Within PBEsol, Ta3NbSe10 (Pm) is found to have a unit cell volume (14 atoms) of 385.3 Å³ and a volume per atom of 27.52 Å³.

Sc2MnOs2Sn (P-3m1) was studied in r2SCAN+rVV10, where its unit cell volume equals 100.2 Å³ and its number of formula units Z equals 1.

Within PBEsol, zinc-blende GaSb (F-43m) is found to have a unit cell volume (8 atoms) of 227.9 Å³ and a volume per atom of 28.49 Å³.

Within r2SCAN, AgCuNiSn (Ama2) is found to have a unit cell volume of 240.8 Å³, a number of atoms in the cell of 16 and a volume per atom of 15.05 Å³.

Within MACE-MPA-0 (machine-learned potential), Ti3Ru2Cu (P-3m1) is found to have a unit cell volume (Z = 1) of 87.27 Å³.

Sr2TeF2 (I4/mmm) was studied in HSE06, where its unit cell volume equals 229.2 Å³ and its number of atoms in the cell equals 10.

t-HfO2 was studied in r2SCAN, where its unit cell volume (6 atoms) equals 66.54 Å³.

valentinite (Sb2O3) was studied in optB88-vdW, where its unit cell volume (20 atoms) equals 334.4 Å³.

AcMgCdAl2 (P42/mmc) was studied in PBEsol, where its unit cell volume (Z = 2) equals 239.5 Å³.

L12 Mn3Ge (Pm-3m) was studied in GAM, where its unit cell volume equals 59.53 Å³ and its number of formula units Z equals 1.

Within r2SCAN, Li2NiP2 (P4/mbm) is found to have a unit cell volume of 134.0 Å³, a number of formula units Z of 2 and a volume per atom of 13.40 Å³.

spinel MnCr2S4 (Fd-3m) was studied in B3LYP, where its unit cell volume (56 atoms) equals 1082 Å³.

NaLiNb2O6 (R3) was studied in MACE-MPA-0 (machine-learned potential), where its unit cell volume (hexagonal axes, 30 atoms) equals 378.0 Å³.

Within r2SCAN, Nb10Si6B (P-31m) is found to have a unit cell volume of 262.5 Å³ and a number of formula units Z of 1.

Within PBEsol, V5ReRu4 (P4/mmm) is found to have a unit cell volume of 132.1 Å³ and a number of formula units Z of 1.

Within r2SCAN+rVV10, Ba3MoO6 (R-3) is found to have a unit cell volume (hexagonal axes, Z = 6) of 1089 Å³ and a volume per atom of 18.16 Å³.

α-quartz-type GaAsO4 (P3121) was studied in BLYP, where its unit cell volume equals 274.7 Å³ and its number of atoms in the cell equals 18.

Within PBEsol, TiMo4 (R-3m) is found to have a unit cell volume (hexagonal axes, 15 atoms) of 229.1 Å³.

Within r2SCAN, CaAuInGa (Cmc21) is found to have a unit cell volume (Z = 4) of 346.5 Å³ and a volume per atom of 21.65 Å³.

Sc2Zr3PbB8Bi (P3m1) was studied in r2SCAN, where its unit cell volume equals 204.1 Å³ and its number of formula units Z equals 1.

zincblende InSb (F-43m) was studied in SevenNet-l3i5 (machine-learned potential), where its unit cell volume (Z = 4) equals 293.4 Å³.

Within LDA, cubic AlP is found to have a unit cell volume of 160.3 Å³, a number of atoms in the cell of 8 and a volume per atom of 20.04 Å³.

SrLa2Al2Ge4 (Cm) was studied in PBEsol, where its unit cell volume equals 409.8 Å³ and its number of atoms in the cell equals 18.

Al3B (P-3m1) was studied in r2SCAN, where its unit cell volume (Z = 6) equals 322.6 Å³ and its volume per atom equals 13.44 Å³.

Within PBE+U, FeCrVO6 (P42nm) is found to have a unit cell volume of 184.1 Å³ and a number of formula units Z of 2.

Within MACE-MPA-0 (machine-learned potential), BiSb2As5Te6 (Pm) is found to have a unit cell volume of 410.2 Å³ and a number of atoms in the cell of 14.

Within PBE, Li2MgAs (F-43m) is found to have a unit cell volume (Z = 4) of 287.7 Å³.

LaFeAl4Ge2 (R-3m) was studied in HSE12, where its unit cell volume (hexagonal axes) equals 462.8 Å³ and its number of formula units Z equals 3.

Within r2SCAN+D4, CsCaP (P4/nmm) is found to have a unit cell volume (Z = 2) of 208.2 Å³.

SrPdTe (P213) was studied in r2SCAN, where its unit cell volume (12 atoms) equals 335.3 Å³ and its volume per atom equals 27.94 Å³.

Within r2SCAN, SrGe5 (Imma) is found to have a unit cell volume (24 atoms) of 536.6 Å³.

Within r2SCAN, Co4CuC4 (I4/m) is found to have a unit cell volume (18 atoms) of 179.3 Å³ and a volume per atom of 9.960 Å³.